| compound | symmetry | case | theory | remark | result |
|---|---|---|---|---|---|
| TiMoN$_{2}$ | Imm2, #44 | - | r²SCAN | - | volume 9.8 Å³ per atom |
| MnNb2Te4 | C2/m | - | r²SCAN | - | elastic constant (C44) 44.2 GPa; elastic constant (C55) 24.6 GPa; elastic constant (C66) 19.6 GPa; elastic constant (C15) -11.0 GPa; elastic constant (C25) 9.6 GPa; elastic constant (C35) -3.8 GPa |
| LaAlTeSe | P1, #1 | 2 + 2 superlattice | r²SCAN | - | hole mass (harmonic mean over directions) 0.221 m_e; shear modulus (Hill average) 34.82 GPa; Young's modulus (Hill average) 86.21 GPa; Poisson's ratio (Hill average) 0.238; longitudinal speed of sound in a polycrystal 4.234 km/s; transverse speed of sound in a polycrystal 2.483 km/s |
| Sc$_{4}$Rh$_{2}$Pt$_{3}$ | C2/m, #12 | - | r²SCAN | - | volume 16.9 Å³ per atom |
| PbTiO3 | C2/m | - | r²SCAN+rVV10 | - | elastic constant (C44) 29.9 GPa; elastic constant (C55) 50.8 GPa; elastic constant (C66) 58.5 GPa; elastic constant (C15) -42.8 GPa; elastic constant (C25) 14.4 GPa; elastic constant (C35) 5.4 GPa |
| Y$_{3}$O$_{4}$Cl | Cmcm, #63 | - | r²SCAN | - | vibrational free energy (50 K) 55 meV/atom; vibrational free energy (100 K) 53 meV/atom; vibrational free energy (200 K) 41 meV/atom; vibrational free energy (298 K) 21 meV/atom; vibrational free energy (600 K) -79 meV/atom; vibrational free energy (1000 K) -269 meV/atom |
| Y3Au2Ge4 | C2/m | (010) surface, 8.7 Å film | LDA | - | work function 3.75 eV |
| Lu2CuGe4O12 | P-1 | - | r²SCAN+U | - | energy above hull 25 meV/atom; density 6.08 g/cm³ |
| Zr$_{5}$ZnSn$_{3}$ | P6$_{3}$/mcm, #193 | 119Sn Mössbauer parameters | r²SCAN | - | isomer shift against CaSnO3 or SnO2 (Sn) 1.69 mm/s; quadrupole splitting (Sn) 0.75 mm/s; field gradient Vzz (Sn) -7.94 ×10²¹ V/m²; field gradient's asymmetry (Sn) 0.96 |
| In$_{3}$GaSb$_{2}$As$_{2}$ | Amm2, #38 | - | HISS+SOC | - | volume 31.1 Å³ per atom |
| non-crystalline Al$_{0.77}$Hf$_{0.17}$Sr$_{0.06}$O$_{1.4}$N$_{0.11}$ | - | - | r²SCAN+rVV10 | a learned potential made the glass; this method failed its lab check; its conductivities tend to be low | Allen-Feldman thermal conductivity (100 K) 0.403 W/(m K); Allen-Feldman thermal conductivity (150 K) 0.627 W/(m K); Allen-Feldman thermal conductivity (200 K) 0.802 W/(m K); Allen-Feldman thermal conductivity (250 K) 0.933 W/(m K); Allen-Feldman thermal conductivity (400 K) 1.16 W/(m K); Allen-Feldman thermal conductivity (500 K) 1.23 W/(m K) |
| Ag$_{2}$Zn$_{4}$Al$_{5}$ | Pbam, #55 | - | r²SCAN | - | reflectance (450 nm) 82 %; reflectance (550 nm) 81 %; reflectance (633 nm) 86 %; reflectance (650 nm) 86 % |
| C$_{22}$H$_{18}$CuLu$_{2}$N$_{2}$O$_{18}$ | P$\bar{1}$, #2 | - | r²SCAN+rVV10 | - | bulk modulus 22 GPa |
| SrCaLa2 | R3m | - | r²SCAN | - | plasma frequency 1.56 eV; rms Fermi velocity 2.33 ×10⁵ m/s; resistivity times mean free path 50.0 ×10⁻¹⁶ Ω m²; lowest plasma frequency 1.55 eV; highest plasma frequency 1.56 eV; resistivity times mean free path along best axis 49.9 ×10⁻¹⁶ Ω m² |
| C$_{4}$O$_{6}$ | P2$_{1}$/c, #14 | - | DSH | - | computed band gap 7.12 eV |
| Nb4FeC2 | Cmcm | - | r²SCAN with spin–orbit coupling | - | orbital moments (spins along b, Fe) 0.060 μB; orbital moments (spins along a, Fe) 0.059 μB |